Calculated properties

## KLiCoCl4 (P2_1/m)
r²SCAN+U+rVV10 results
mean Bader charge (K): 0.88 e
mean Bader charge (Li): 0.91 e
mean Bader charge (Co): 1.20 e
mean Bader charge (Cl): -0.75 e

## AgSn4 (P4/nbm)
r2SCAN results
mean Bader charge (Ag): -0.40 e
mean Bader charge (Sn): 0.10 e

## Zr4C2Se (R-3m)
r2SCAN results
mean Bader charge (Zr): 1.44 e
mean Bader charge (C): -2.23 e
mean Bader charge (Se): -1.27 e

## In5S4 (Pa-3)
r²SCAN+rVV10 results
mean Bader charge (In): 0.74 e
mean Bader charge (S): -0.93 e

## MgZrAu2Ga2 (P-6m2)
r2SCAN results
mean Bader charge (Mg): 1.62 e
mean Bader charge (Zr): 1.57 e
mean Bader charge (Au): -1.45 e
mean Bader charge (Ga): -0.14 e

## Ba2CaMg3F12 (R-3m)
r2SCAN results
mean Bader charge (Ba): 1.74 e
mean Bader charge (Ca): 1.73 e
mean Bader charge (Mg): 1.79 e
mean Bader charge (F): -0.88 e

## RbGe3As3 (Pnma)
r²SCAN+rVV10 results
mean Bader charge (Rb): 0.78 e
mean Bader charge (Ge): 0.31 e
mean Bader charge (As): -0.56 e

## LaY2ScBi4 (P2/m)
r²SCAN+rVV10 results
mean Bader charge (La): 1.52 e
mean Bader charge (Y): 1.69 e
mean Bader charge (Sc): 1.58 e
mean Bader charge (Bi): -1.62 e

## SrCu3Sn2 (C2/m)
r2SCAN results
mean Bader charge (Sr): 1.38 e
mean Bader charge (Cu): -0.24 e
mean Bader charge (Sn): -0.33 e

## Ba7H12I2 (P-6)
r2SCAN results
mean Bader charge (Ba): 1.45 e
mean Bader charge (H): -0.72 e
mean Bader charge (I): -0.76 e

## C12H8N4S4Zn (C2/c)
r²SCAN+rVV10 results
mean Bader charge (Zn): 1.30 e
mean Bader charge (C): 0.23 e
mean Bader charge (N): -1.43 e
mean Bader charge (H): 0.11 e
mean Bader charge (S): 0.19 e

## Rb2LiZnF6 (R-3m)
r2SCAN results
mean Bader charge (Rb): 0.91 e
mean Bader charge (Li): 0.92 e
mean Bader charge (Zn): 1.69 e
mean Bader charge (F): -0.74 e

## TlHg2InBr8 (P-1)
r²SCAN+rVV10 results
mean Bader charge (Tl): 0.71 e
mean Bader charge (Hg): 0.74 e
mean Bader charge (In): 1.52 e
mean Bader charge (Br): -0.46 e

## Cu2FeGeS4 (I-42m)
r2SCAN results
mean Bader charge (Cu): 0.55 e
mean Bader charge (Fe): 1.05 e
mean Bader charge (Ge): 1.32 e
mean Bader charge (S): -0.87 e

## Sr3Sc2TeO9 (P-3m1)
r2SCAN results
mean Bader charge (Sr): 1.64 e
mean Bader charge (Sc): 2.07 e
mean Bader charge (Te): 3.48 e
mean Bader charge (O): -1.39 e

## SrSnO3 (strontium tin oxide) (R-3c)
r2SCAN results
mean Bader charge (Sr): 1.63 e
mean Bader charge (Sn): 2.59 e
mean Bader charge (O): -1.41 e

## Ba2Zn2ClF7 (P2_1/m)
r2SCAN results
mean Bader charge (Ba): 1.73 e
mean Bader charge (Zn): 1.47 e
mean Bader charge (Cl): -0.74 e
mean Bader charge (F): -0.81 e

## AgMo(SO4)2 (C2/m)
r²SCAN+U results
mean Bader charge (Ag): 0.81 e
mean Bader charge (Mo): 2.14 e
mean Bader charge (S): 4.09 e
mean Bader charge (O): -1.39 e

## Ca3Pa2PuP6 (C2/m)
r2SCAN results
mean Bader charge (Ca): 1.44 e
mean Bader charge (Pa): 1.99 e
mean Bader charge (Pu): 1.58 e
mean Bader charge (P): -1.65 e

## PdCm4O7 (P-1)
r2SCAN results
mean Bader charge (Pd): 0.72 e
mean Bader charge (Cm): 2.08 e
mean Bader charge (O): -1.29 e

## PdSeI2 (P-1)
r²SCAN+rVV10 results
mean Bader charge (Pd): 0.19 e
mean Bader charge (Se): -0.01 e
mean Bader charge (I): -0.09 e

## Pt7In (Fm-3m)
r2SCAN results
mean Bader charge (Pt): -0.17 e
mean Bader charge (In): 1.16 e

## YCo2GeN (Cmcm)
r2SCAN results
mean Bader charge (Y): 1.85 e
mean Bader charge (Co): 0.06 e
mean Bader charge (Ge): -0.39 e
mean Bader charge (N): -1.58 e

## MgSO3 (magnesium sulphite) (P2_1/c)
r2SCAN results
mean Bader charge (Mg): 1.78 e
mean Bader charge (S): 2.63 e
mean Bader charge (O): -1.47 e

## Ru2Si (Cm)
r2SCAN results
mean Bader charge (Ru): -0.33 e
mean Bader charge (Si): 0.67 e

## PtSnO4 (C2/m)
r²SCAN+rVV10 results
mean Bader charge (Pt): 1.61 e
mean Bader charge (Sn): 2.48 e
mean Bader charge (O): -1.02 e

## Sr3TcO6 (P2_1/c)
r2SCAN results
mean Bader charge (Sr): 1.61 e
mean Bader charge (Tc): 2.57 e
mean Bader charge (O): -1.23 e

## Na2SnSiO4(CO3) (P21/m)
r2SCAN results
mean Bader charge (Na): 0.90 e
mean Bader charge (Sn): 2.61 e
mean Bader charge (Si): 3.32 e
mean Bader charge (C): 2.35 e
mean Bader charge (O): -1.44 e

## Zr2CrIn (P4/mmm)
r2SCAN results
mean Bader charge (Zr): 0.94 e
mean Bader charge (Cr): -0.89 e
mean Bader charge (In): -0.99 e

## CaNiAsH2 (P6_3/mmc)
r2SCAN results
mean Bader charge (Ca): 1.46 e
mean Bader charge (Ni): 0.00 e
mean Bader charge (As): -0.68 e
mean Bader charge (H): -0.39 e

## FeIrGa (P-62m)
r2SCAN results
mean Bader charge (Fe): 0.68 e
mean Bader charge (Ir): -1.18 e
mean Bader charge (Ga): 0.50 e

## Sc2Ni2Zn3 (C2/m)
r2SCAN results
mean Bader charge (Sc): 1.52 e
mean Bader charge (Ni): -1.02 e
mean Bader charge (Zn): -0.33 e